Computed values

* IrCu in P-6m2, No. 187: PET-OMAD-S (machine-learned potential) entropy S at T = 298.15 K 71.32 J/(mol K)
* hexagonal hafnium diboride (HfB2): PBEsol entropy S at T = 298.15 K 41.76 J/(mol K); vs expt.: standard entropy 10.2 cal/(mol K) (298 K)
* 2H-silver gallate (AgGaO2) in P63/mmc, No. 194: PET-OMAD-S (machine-learned potential) entropy S at T = 298.15 K 91.80 J/(mol K)
* GeSi3 in P3m1: PBEsol entropy S at T = 298.15 K 91.20 J/(mol K)
* TiAl in P-3m1: PBEsol entropy S at T = 298.15 K 55.92 J/(mol K); vs expt.: TiAl (P4/mmm): standard entropy 52.3 J/(mol K) (298 K)
* TaHf2C3 in P-3m1, No. 164: PET-OMAD-S (machine-learned potential) entropy S at T = 298.15 K 121.26 J/(mol K)
* InPd2Au in P-3m1, No. 164: PBEsol entropy S at T = 298.15 K 169.80 J/(mol K)
* ZnCdSe2 in P3m1, No. 156: PET-OMAD-S (machine-learned potential) entropy S at T = 298.15 K 160.96 J/(mol K)
* CoRuSi2 in P4/mmm, No. 123: PBEsol entropy S at T = 298.15 K 102.80 J/(mol K)
* Ga2Y in P6/mmm, No. 191: PBEsol entropy S at T = 298.15 K 111.87 J/(mol K)
* platinous sulfide (PtS) in P42/mmc, No. 131, at p = 5 GPa: PET-OMAD-S (machine-learned potential) entropy S at T = 298.15 K 58.24 J/(mol K); vs expt.: PtS (cooperite, P42/mmc) at ambient pressure: standard entropy 55.1 J/(mol K) (298.15 K)
* Ru2MoNi in P-6m2: PBEsol entropy S at T = 298.15 K 131.12 J/(mol K)